We ran r²SCAN on ZnRh3Ti2 (P4/mmm) and found that its ε_2 at 3 eV excluding the intraband (Drude) term is 25 and its ε_2 at 5 eV excluding the intraband (Drude) term is 12.
We ran r²SCAN on ZnNi6B3 (Cmc21) and found that its ε_2 at 3 eV excluding the intraband (Drude) term is 10 and its ε_2 at 5 eV excluding the intraband (Drude) term is 9.1.
We ran r²SCAN on ZnRh4La2P3 (P-4m2) and found that its ε_2 at 3 eV excluding the intraband (Drude) term is 15 and its ε_2 at 5 eV excluding the intraband (Drude) term is 8.2.
We ran r2SCAN+rVV10 on SnGaRbTe3 (Cmcm) and found that its ε_2 at 0.5 eV excluding the intraband (Drude) term is 7.6, its ε_2 at 0.75 eV excluding the intraband (Drude) term is 4.4, its ε_2 at 1 eV excluding the intraband (Drude) term is 3.8, its ε_2 at 1.25 eV excluding the intraband (Drude) term is 1.8, its ε_2 at 1.5 eV excluding the intraband (Drude) term is 1.5 and its ε_2 at 2 eV excluding the intraband (Drude) term is 6.0.
We ran r²SCAN on Rh4SiSb3 (Pm) and found that its ε_2 at 0.5 eV excluding the intraband (Drude) term is 22, its ε_2 at 0.75 eV excluding the intraband (Drude) term is 13, its ε_2 at 1 eV excluding the intraband (Drude) term is 14, its ε_2 at 1.25 eV excluding the intraband (Drude) term is 17, its ε_2 at 1.5 eV excluding the intraband (Drude) term is 18 and its ε_2 at 2 eV excluding the intraband (Drude) term is 22.
When In5Pd2La (Immm) is calculated with r²SCAN, the ε_2 at 0.5 eV excluding the intraband (Drude) term is 41, the ε_2 at 0.75 eV excluding the intraband (Drude) term is 37, the ε_2 at 1 eV excluding the intraband (Drude) term is 40, the ε_2 at 1.25 eV excluding the intraband (Drude) term is 33, the ε_2 at 1.5 eV excluding the intraband (Drude) term is 32 and the ε_2 at 2 eV excluding the intraband (Drude) term is 25.
When Ga2Ir2Co2MnTi (P-4m2) is calculated with r²SCAN, the ε_2 at 0.5 eV excluding the intraband (Drude) term is 16, the ε_2 at 0.75 eV excluding the intraband (Drude) term is 16, the ε_2 at 1 eV excluding the intraband (Drude) term is 18, the ε_2 at 1.25 eV excluding the intraband (Drude) term is 20, the ε_2 at 1.5 eV excluding the intraband (Drude) term is 21 and the ε_2 at 2 eV excluding the intraband (Drude) term is 21.
We ran r²SCAN on SnGa2Ag2 (C2/m) and found that its ε_2 at 0.5 eV excluding the intraband (Drude) term is 57, its ε_2 at 0.75 eV excluding the intraband (Drude) term is 42, its ε_2 at 1 eV excluding the intraband (Drude) term is 38, its ε_2 at 1.25 eV excluding the intraband (Drude) term is 36, its ε_2 at 1.5 eV excluding the intraband (Drude) term is 38 and its ε_2 at 2 eV excluding the intraband (Drude) term is 31.
We ran r²SCAN on V3GeN (Cmcm) and found that its ε_2 at 0.5 eV excluding the intraband (Drude) term is 71, its ε_2 at 0.75 eV excluding the intraband (Drude) term is 50, its ε_2 at 1 eV excluding the intraband (Drude) term is 40, its ε_2 at 1.25 eV excluding the intraband (Drude) term is 37, its ε_2 at 1.5 eV excluding the intraband (Drude) term is 32 and its ε_2 at 2 eV excluding the intraband (Drude) term is 24.
We ran r2SCAN+rVV10 on Nb2S (P4/nmm) and found that its ε_2 at 3 eV excluding the intraband (Drude) term is 13 and its ε_2 at 5 eV excluding the intraband (Drude) term is 12.
When Sr3Pd4Zn2 (C2/m) is calculated with r²SCAN, the ε_2 at 3 eV excluding the intraband (Drude) term is 8.2 and the ε_2 at 5 eV excluding the intraband (Drude) term is 3.4.
When Pd9TaSc2 (P4/mmm) is calculated with r²SCAN, the ε_2 at 0.5 eV excluding the intraband (Drude) term is 5.9, the ε_2 at 0.75 eV excluding the intraband (Drude) term is 2.9, the ε_2 at 1 eV excluding the intraband (Drude) term is 8.1, the ε_2 at 1.25 eV excluding the intraband (Drude) term is 13, the ε_2 at 1.5 eV excluding the intraband (Drude) term is 27 and the ε_2 at 2 eV excluding the intraband (Drude) term is 43.
When AgIr2Ca6 (Immm) is calculated with r²SCAN, the ε_2 at 3 eV excluding the intraband (Drude) term is 7.2 and the ε_2 at 5 eV excluding the intraband (Drude) term is 3.9.
We ran r²SCAN on Ni3La2Si5 (Ibam) and found that its ε_2 at 3 eV excluding the intraband (Drude) term is 15 and its ε_2 at 5 eV excluding the intraband (Drude) term is 12.
We ran r²SCAN on Pt2DySi2 (I4/mmm) and found that its ε_2 at 0.5 eV excluding the intraband (Drude) term is 42, its ε_2 at 0.75 eV excluding the intraband (Drude) term is 41, its ε_2 at 1 eV excluding the intraband (Drude) term is 29, its ε_2 at 1.25 eV excluding the intraband (Drude) term is 22, its ε_2 at 1.5 eV excluding the intraband (Drude) term is 19 and its ε_2 at 2 eV excluding the intraband (Drude) term is 12.
When InIr6Ti5 (Cmmm) is calculated with r²SCAN, the ε_2 at 3 eV excluding the intraband (Drude) term is 25 and the ε_2 at 5 eV excluding the intraband (Drude) term is 13.
We ran r²SCAN on Pd3Mg5 (I4/mcm) and found that its ε_2 at 0.5 eV excluding the intraband (Drude) term is 130, its ε_2 at 0.75 eV excluding the intraband (Drude) term is 51, its ε_2 at 1 eV excluding the intraband (Drude) term is 30, its ε_2 at 1.25 eV excluding the intraband (Drude) term is 13, its ε_2 at 1.5 eV excluding the intraband (Drude) term is 9.1 and its ε_2 at 2 eV excluding the intraband (Drude) term is 6.7.
When CaTi8S16 (P-3m1) is calculated with r2SCAN+rVV10, the ε_2 at 3 eV excluding the intraband (Drude) term is 3.9 and the ε_2 at 5 eV excluding the intraband (Drude) term is 9.2.
When Pd3MgCa2Sb4 (P-4m2) is calculated with r²SCAN, the ε_2 at 0.5 eV excluding the intraband (Drude) term is 55, the ε_2 at 0.75 eV excluding the intraband (Drude) term is 31, the ε_2 at 1 eV excluding the intraband (Drude) term is 20, the ε_2 at 1.25 eV excluding the intraband (Drude) term is 15, the ε_2 at 1.5 eV excluding the intraband (Drude) term is 9.6 and the ε_2 at 2 eV excluding the intraband (Drude) term is 7.5.
When Pt5NiFe4 (P4/mmm) is calculated with r²SCAN, the ε_2 at 0.5 eV excluding the intraband (Drude) term is 47, the ε_2 at 0.75 eV excluding the intraband (Drude) term is 24, the ε_2 at 1 eV excluding the intraband (Drude) term is 21, the ε_2 at 1.25 eV excluding the intraband (Drude) term is 21, the ε_2 at 1.5 eV excluding the intraband (Drude) term is 23 and the ε_2 at 2 eV excluding the intraband (Drude) term is 29.
We ran r²SCAN on TiCu5Ga2 (P4/mmm) and found that its ε_2 at 0.5 eV excluding the intraband (Drude) term is 44, its ε_2 at 0.75 eV excluding the intraband (Drude) term is 28, its ε_2 at 1 eV excluding the intraband (Drude) term is 29, its ε_2 at 1.25 eV excluding the intraband (Drude) term is 27, its ε_2 at 1.5 eV excluding the intraband (Drude) term is 22 and its ε_2 at 2 eV excluding the intraband (Drude) term is 16.
When GaTi4MgN2 (P-6m2) is calculated with r²SCAN, the ε_2 at 0.5 eV excluding the intraband (Drude) term is 60, the ε_2 at 0.75 eV excluding the intraband (Drude) term is 48, the ε_2 at 1 eV excluding the intraband (Drude) term is 41, the ε_2 at 1.25 eV excluding the intraband (Drude) term is 27, the ε_2 at 1.5 eV excluding the intraband (Drude) term is 21 and the ε_2 at 2 eV excluding the intraband (Drude) term is 18.
We ran r²SCAN on Pt2BaP2 (P4/nmm) and found that its ε_2 at 0.5 eV excluding the intraband (Drude) term is 31, its ε_2 at 0.75 eV excluding the intraband (Drude) term is 10, its ε_2 at 1 eV excluding the intraband (Drude) term is 6.8, its ε_2 at 1.25 eV excluding the intraband (Drude) term is 10, its ε_2 at 1.5 eV excluding the intraband (Drude) term is 16 and its ε_2 at 2 eV excluding the intraband (Drude) term is 12.
We ran r²SCAN on In2Mg4Ba (R-3m) and found that its ε_2 at 0.5 eV excluding the intraband (Drude) term is 29, its ε_2 at 0.75 eV excluding the intraband (Drude) term is 26, its ε_2 at 1 eV excluding the intraband (Drude) term is 22, its ε_2 at 1.25 eV excluding the intraband (Drude) term is 21, its ε_2 at 1.5 eV excluding the intraband (Drude) term is 35 and its ε_2 at 2 eV excluding the intraband (Drude) term is 28.